Computed values

Experiment gives CdF2 (Fm-3m) a linear thermal expansion coefficient of 22 10⁻⁶/K (fluorite, single crystal, 295 K), a Grüneisen parameter of 2.45, a heat capacity of 66.9 J/(mol K) (298.15 K) and a standard entropy of 77.4 J/(mol K) (single crystal, 298 K).
Q: What does r²SCAN give for fluorite cadmium fluoride (CdF2)?
A: The average linear thermal expansion coefficient at 300 K is 15.89 ×10⁻⁶ K⁻¹, the thermodynamic Grüneisen parameter γ_th at 300 K is 1.938, the isobaric heat capacity at 300 K is 68.55 J/(mol K) and the entropy S at T = 298.15 K is 79.98 J/(mol K).

Q: What does PBEsol give for rhombohedral Mg₂AlB₆ (space group R3̄m)?
A: The average linear thermal expansion coefficient at 300 K is 8.212 ×10⁻⁶ K⁻¹, the thermodynamic Grüneisen parameter γ_th at 300 K is 1.388, the isobaric heat capacity at 300 K is 143.46 J/(mol K) and the entropy S at T = 298.15 K is 99.81 J/(mol K).

Experiment gives CuAlO2 (R-3m) a linear thermal expansion coefficient of 4.1 10⁻⁶/K (delafossite, along c, 298 to 1273 K) and a standard entropy of 67 J/(mol K) (298 K).
Task: estimate the PBEsol result for delafossite CuAlO2 (space group R-3m).
Answer: average linear thermal expansion coefficient at 300 K 6.356 ×10⁻⁶ K⁻¹, thermodynamic Grüneisen parameter γ_th at 300 K 1.118, isobaric heat capacity at 300 K 71.40 J/(mol K) and entropy S at T = 298.15 K 65.64 J/(mol K)

Task: estimate the r²SCAN result for chalcopyrite copper indium sulfide (CuInS2) (space group I4̄2d).
Answer: average linear thermal expansion coefficient at 300 K 8.254 ×10⁻⁶ K⁻¹, thermodynamic Grüneisen parameter γ_th at 300 K 1.007, isobaric heat capacity at 300 K 92.28 J/(mol K) and entropy S at T = 298.15 K 133.32 J/(mol K)